Computed values

At the r²SCAN level, a (001)-oriented surface of Ba2Ti11O24 (#2) shows a surface energy σ of 0.73 J m-2. According to LDA, the (10-10) surface of Fe2Co3Ga (P-3m1) (3.4 Å film) (remark: doubtful: it includes the strain energy of another functional's geometry) has a surface energy σ of 3.19 J m-2. According to r²SCAN, a (01-13)-oriented surface of PrPa2O6 (#164) has a surface energy σ of 1.15 J m-2. According to HSE, a (0001)-oriented surface of Mg3Hf3Zr (#176) (12.3 Å slab) (remark: doubtful: it includes the strain energy of another functional's geometry) has a surface energy σ of 1.38 J m-2. At the HSE level, the (0001) surface of La3Co3Sb (P63/m) (6.4 Å film) (remark: doubtful: it includes the strain energy of another functional's geometry) shows a surface energy σ of 1.37 J m-2. According to r²SCAN, the (0001) surface of Ti4AlC3 (P63/mmc) has a surface energy σ of 2.13 J m-2. According to r²SCAN, the (100) surface of Sc7Pd2Se2 (Imm2) (ending in Sc7Pd2Se2 over Sc7Pd2Se2) has a surface energy σ of 1.35 J m-2. At the r2SCAN+rVV10 level, a (101)-oriented surface of Li3CuO3 (#136) shows a surface energy σ of 0.85 J m-2. At the GGA-PBEsol level, a (100)-oriented surface of SrCuZn3 (#63) (6.0 Å slab) shows a surface energy σ of 0.86 J m-2. According to r2SCAN+rVV10, a (0001)-oriented surface of BaPb2(CO3)2F2 (#166) (terminated by Pb over CO3) has a surface energy σ of 0.25 J m-2. At the SevenNet-l3i5 (machine-learned potential) level, a (100)-oriented surface of Co3Pt2Ni4 (#12) (11.4 Å slab) shows a surface energy σ of 2.67 J m-2. According to r²SCAN, a (20-21)-oriented surface of Ti3Si (#194) has a surface energy σ of 2.00 J m-2. At the r²SCAN level, a (021)-oriented surface of ZrNiZn4 (#63) (NM calculation) shows a surface energy σ of 1.51 J m-2. At the r²SCAN level, the (011) surface of TaFeAs (Pnma) shows a surface energy σ of 1.50 J m-2. At the HSE level, a (110)-oriented surface of Ti3Zn2Ga (#123) (7.9 Å slab) (remark: doubtful: it includes the strain energy of another functional's geometry) shows a surface energy σ of 1.84 J m-2. According to r²SCAN, a (10-10)-oriented surface of Zr2Nb6Mn9Be2 (#187) has a surface energy σ of 2.19 J m-2. At the r²SCAN level, a (110)-oriented surface of ScAu2Zn (#225) shows a surface energy σ of 1.14 J m-2. At the SevenNet-0+D3(BJ) (machine-learned potential) level, a (010)-oriented surface of lithium zirconate (Li2ZrO3) (#65) (9.5 Å slab) shows a surface energy σ of 0.91 J m-2. According to r²SCAN, a (0001)-oriented surface of SrSnTe2 (#164) has a surface energy σ of 0.23 J m-2. At the r2SCAN+rVV10 level, the (105) surface of Ag3Au2 (I4/mmm) shows a surface energy σ of 1.21 J m-2. According to r2SCAN+U, a (100)-oriented surface of orthorhombic gallium ferrite (#33) (terminated by O (out of 3 O) over 2 O (out of 3 O) and Fe2Ga2O3) has a surface energy σ of 1.78 J m-2. According to r²SCAN, a (11-1)-oriented surface of gold(III) phosphate (AuPO4) (#15) (terminated by O (out of PO2) over PO (out of PO2) and O) has a surface energy σ of 0.67 J m-2. According to r2SCAN+rVV10, a (011)-oriented surface of C8H40N4O16P4 (#14) (terminated by H (out of 4 H) over CH2 (out of CH3O2), H (out of HN), a half-occupied layer of H, H, C, N (out of HN), HO2 (out of CH3O2), 2 H, H, 3 H (out of 4 H) and CO) has a surface energy σ of 0.21 J m-2. At the r²SCAN level, a (101)-oriented surface of LaNiSi (#109) (NM calculation) shows a surface energy σ of 1.33 J m-2. According to r²SCAN, a (110)-oriented surface of silver niobate (AgNbO3) (#26) has a surface energy σ of 0.90 J m-2. According to r2SCAN+rVV10, a (100)-oriented surface of AgCdGaTe3 (#8) (remark: may be polar) has a surface energy σ of 0.43 J m-2. At the r²SCAN level, a (11-20)-oriented surface of Mg3Co (#185) (remark: perhaps lowered by a distortion) shows a surface energy σ of 0.99 J m-2. According to HISS, the (110) surface of Ga2GeBi (I-42d) (8.5 Å film) (remark: doubtful: it includes the strain energy of another functional's geometry) has a surface energy σ of 0.42 J m-2. According to r²SCAN, a (01-12)-oriented surface of ordered Zr0.75Ti0.25N (#166) (terminated by a half-occupied layer of N over a half-occupied layer of Zr, a half-occupied layer of N and ZrTi) has a surface energy σ of 2.25 J m-2. At the r2SCAN+SOC level, a (010)-oriented surface of La3NTeSe (#11) (4.2 Å slab) (remark: doubtful: it includes the strain energy of another functional's geometry) shows a surface energy σ of 0.73 J m-2. At the r²SCAN level, a (010)-oriented surface of Y3Cu11 (#71) shows a surface energy σ of 1.40 J m-2. At the r²SCAN level, a (100)-oriented surface of MnCo (#74) shows a surface energy σ of 2.15 J m-2.